[HSE06 with spin-orbit coupling] Sn2SeS (space group P21/m): minimum direct gap minus fundamental gap from HSE06 with spin-orbit coupling = 0.31 eV, HSE06 energy gap without minus with spin-orbit interaction = 0.02 eV
[HSE06 with spin-orbit coupling] β-indium(II) selenide: minimum direct gap minus fundamental gap from HSE06 with spin-orbit coupling = 0.00 eV, HSE06 energy gap without minus with spin-orbit interaction = 0.03 eV
[HSE06 with spin-orbit coupling] NaSbTe2 (space group P63/mmc): minimum direct gap minus fundamental gap from HSE06 with spin-orbit coupling = 0.29 eV, HSE06 energy gap without minus with spin-orbit interaction = 0.12 eV
[HSE06 with spin-orbit coupling] Pt2SeS3 (space group R-3m): minimum direct gap minus fundamental gap from HSE06 with spin-orbit coupling = 0.26 eV, HSE06 energy gap without minus with spin-orbit interaction = -0.03 eV
[HSE06 with spin-orbit coupling] BaNiP2 (space group Cmcm): minimum direct gap minus fundamental gap from HSE06 with spin-orbit coupling = 0.43 eV, HSE06 energy gap without minus with spin-orbit interaction = 0.00 eV
[HSE06 with spin-orbit coupling] KP8 (space group P2/c): minimum direct gap minus fundamental gap from HSE06 with spin-orbit coupling = 0.08 eV, HSE06 energy gap without minus with spin-orbit interaction = 0.00 eV
[HSE06 with spin-orbit coupling] NaBiHf2O6 (space group R3): minimum direct gap minus fundamental gap from HSE06 with spin-orbit coupling = 0.04 eV, HSE06 energy gap without minus with spin-orbit interaction = 0.37 eV
[HSE06 with spin-orbit coupling] α-tin(II) oxide: minimum direct gap minus fundamental gap from HSE06 with spin-orbit coupling = 2.19 eV, HSE06 energy gap without minus with spin-orbit interaction = 0.01 eV
[HSE06 with spin-orbit coupling] Cu2ZnTiTe4 (space group Pmn21): minimum direct gap minus fundamental gap from HSE06 with spin-orbit coupling = 0.00 eV, HSE06 energy gap without minus with spin-orbit interaction = 0.02 eV
[HSE06 with spin-orbit coupling] LiScCdP2 (space group P3m1): minimum direct gap minus fundamental gap from HSE06 with spin-orbit coupling = 0.77 eV, HSE06 energy gap without minus with spin-orbit interaction = 0.02 eV
[HSE06 with spin-orbit coupling] LuCuS2 (space group P3m1): minimum direct gap minus fundamental gap from HSE06 with spin-orbit coupling = 0.71 eV, HSE06 energy gap without minus with spin-orbit interaction = 0.02 eV
[HSE06 with spin-orbit coupling] AlSb (space group F-43m): minimum direct gap minus fundamental gap from HSE06 with spin-orbit coupling = 0.46 eV, HSE06 energy gap without minus with spin-orbit interaction = 0.23 eV
[HSE06 with spin-orbit coupling] Cu4TiS4 (space group I-42m): minimum direct gap minus fundamental gap from HSE06 with spin-orbit coupling = 0.06 eV, HSE06 energy gap without minus with spin-orbit interaction = 0.01 eV
[HSE06 with spin-orbit coupling] TlAcSe2 (space group R-3m): minimum direct gap minus fundamental gap from HSE06 with spin-orbit coupling = 0.00 eV, HSE06 energy gap without minus with spin-orbit interaction = 0.16 eV